* Ti4Cr2Ge5 (titanium chromium germanide) [Ibam, no. 72]: r2SCAN elastic constant (C44) 87.5 GPa, elastic constant (C55) 79.6 GPa, elastic constant (C66) 89.5 GPa
* BaPuO2 (barium plutonium oxide) [R-3m, no. 166]: r2SCAN+U mean Bader charge (Ba) 1.04 e, mean Bader charge (Pu) 1.82 e, mean Bader charge (O) -1.43 e
* As2Fe3O8 [P-1, no. 2]: MACE-MPA-0 (machine-learned potential) volume 13.3 Å³ per atom
* Y6Zn5Sn intermetallic [Immm, no. 71]: r2SCAN bulk modulus 66 GPa
* 83.7SiO2·8.7Al2O3·7.6TiO2 glass: r2SCAN+rVV10 (remark: a learned potential made the glass) density 2.296 g/cm³, Young's modulus 68.154 GPa, mean coordination of the cations 4.039, mean bond length 1.657 Å, formation energy -2.988 eV/atom
* CuTe(001)/BaWO4(001) junction: r2SCAN+rVV10 shortest distance across 3.26 Å, interface dipole -0.13 eV
* PtCu2Al6 intermetallic [Immm, no. 71]: r2SCAN states at the Fermi level per eV per atom of its element (Pt 5d) 0.15, states at the Fermi level per eV per atom of its element (Cu 3d) 0.059, states at the Fermi level per eV per atom of its element (Al 3p) 0.34
* Sr2NiRuIn4 intermetallic [Amm2, no. 38]: r2SCAN interband ε2 (3 eV) 11, interband ε2 (5 eV) 5.7
* Zr0.75Hf0.25O2 [P21/c, no. 14], randomly substituted solid solution: HSE06 calculated band gap with spin-orbit coupling 5.27 eV, calculated least direct gap 5.33 eV, calculated gap bowing 0.31 eV
* C18H13ClN2O2 [P-1, no. 2]: r2SCAN+rVV10 energy above hull 179 meV/atom, cohesive energy 5.34 eV/atom, density 1.56 g/cm³
* CrO24P6Ta3 [R3, no. 146]: r2SCAN+U energy above hull 0.0 meV/atom, density 4.07 g/cm³, formation energy with spin-orbit coupling -2.756 eV/atom
* MgTi3Ni4 intermetallic [R-3m, no. 166]: r2SCAN wavelength (dip in reflectance) 660 nm, reflectance (dip in reflectance) 40 %
* ScV2O4 (scandium vanadium oxide) [I41/amd, no. 141]: r2SCAN+U density 4.41 g/cm³
* AsB3NP (010) [Cm, no. 8], film thickness 5.9 Å: r2SCAN surface energy 0.14 J/m²
* BaAuAl2 intermetallic [Cmcm, no. 63]: r2SCAN mean Bader charge (Ba) 1.19 e, mean Bader charge (Au) -3.16 e, mean Bader charge (Al) 0.99 e
* lithium aluminum hydroxide chloride [P63/mcm, no. 193]: r2SCAN and r2SCAN+rVV10 static dielectric constant 6.7